At the r²SCAN level, Eu2As2O7 in P1 shows a ΔE_f of -2.33 eV per atom.
According to r²SCAN, PdRuYSi2 in I-4m2 has a near-Fermi-level density of states (DOS, window half-width ≈ 0.2 eV) of 0.430 states/eV per atom, a direction-averaged Drude plasma frequency of 4.154 eV, a bare in-plane plasma frequency ω_p,ab of 3.607 eV, an intraband plasma energy for polarisation parallel to the c axis of 5.073 eV, a (ρλ)_avg over directions of 15.80 10⁻¹⁶ Ω m² and a ρλ figure of merit for basal-plane transport of 18.84 10⁻¹⁶ Ω m².
At the r2SCAN+U level, CrFe2O5 in Cmcm shows an n-type DOS effective mass of 13 m₀, a N_c at 300 K of 1.2e+21 cm⁻³, a CB1–CB2 separation within the CBM spin channel of 0.00 eV, a hole effective mass of 4.3 m₀, a m*_DOS,h of 7.3 m₀ and a VB effective density of states at 300 K of 5e+20 cm⁻³.
According to r2SCAN+rVV10, BaCaTe2 in C2/m has a B/G ratio of 1.67, a longitudinal sound velocity of 3.65 km/s, a S-wave velocity V_S of 2.11 km/s, an average sound velocity of 2.34 km/s, a Debye temperature (Θ_D) of 208 K and a lower limit of lattice thermal conductivity of 0.39 W/m-K.